Cu2LiGe in Fm-3m by r²SCAN -> volume of the conventional unit cell (16 atoms) 198.3 Å³
SnCuF7 in I4mm by r²SCAN -> volume of the conventional unit cell 229.7 Å³, number of atoms in the cell 18
HfGaScO5 in Pm by r²SCAN -> volume of the conventional unit cell (64 atoms) 814.7 Å³
Pd2PtZr in P4/mmm by HISS -> volume of the conventional unit cell (Z = 1) 63.54 Å³, volume per atom 15.88 Å³
PtNi3 in R-3m by MACE-MPA-0 (machine-learned potential) -> volume of the conventional unit cell (hexagonal axes) 146.5 Å³, number of formula units Z 3
CrB2 in P63/mmc by r²SCAN -> volume of the conventional unit cell (12 atoms) 93.00 Å³, volume per atom 7.750 Å³
TiAg2F6 in P-31m by r²SCAN -> volume of the conventional unit cell 129.9 Å³, number of formula units Z 1
Ti2SnC MAX phase in P63/mmc by revPBE -> volume of the conventional unit cell 122.4 Å³, number of atoms in the cell 8, volume per atom 15.30 Å³
Ag2MgSr3 in P4/mmm by PBEsol -> volume of the conventional unit cell 183.1 Å³, number of atoms in the cell 6, volume per atom 30.51 Å³
ordered Zn0.5Cd0.5O in P4/mmm by PBE -> volume of the conventional unit cell 48.60 Å³, number of atoms in the cell 4, volume per atom 12.15 Å³
Ti2HfN3 in I4/mmm by LDA -> volume of the conventional unit cell (Z = 2) 119.2 Å³
PbBa5P2 in C2/c by r2SCAN+rVV10 -> volume of the conventional unit cell (Z = 4) 1249 Å³, volume per atom 39.04 Å³
Pt2PdMg3 in Cmmm by r²SCAN -> volume of the conventional unit cell (Z = 2) 186.2 Å³, volume per atom 15.52 Å³
CuYAs2 in P4/nmm by PBE -> volume of the conventional unit cell (Z = 2) 151.3 Å³, volume per atom 18.91 Å³
Y2SbTe in R-3m by PBEsol -> volume of the conventional unit cell (hexagonal axes, 12 atoms) 341.6 Å³
Hf3VC4 in Pm-3m by rev-vdW-DF2 -> volume of the conventional unit cell (Z = 1) 93.08 Å³
Sn5Si9 in R3m by PBE -> volume of the conventional unit cell (hexagonal axes) 1073 Å³, number of formula units Z 3
LaB4C4 in P-6m2 by PET-MAD-S 1.6 (machine-learned potential) -> volume of the conventional unit cell (9 atoms) 116.0 Å³
Hg2Mg in P63/mmc by r2SCAN+rVV10 -> volume of the conventional unit cell 131.7 Å³, number of atoms in the cell 6
InZr4Sc in Cmmm by r²SCAN -> volume of the conventional unit cell 276.1 Å³, number of atoms in the cell 12
TlMnCl4 in P-1 by r²SCAN -> volume of the conventional unit cell 485.1 Å³, number of atoms in the cell 18, volume per atom 26.95 Å³
Zr2YN3 in P-3m1 by r²SCAN -> volume of the conventional unit cell (Z = 1) 76.63 Å³
Al2CuLiS4 in I-4 by r²SCAN -> volume of the conventional unit cell (16 atoms) 303.0 Å³
V2TlLi3O6 in Pc by PBE+U -> volume of the conventional unit cell (24 atoms) 306.2 Å³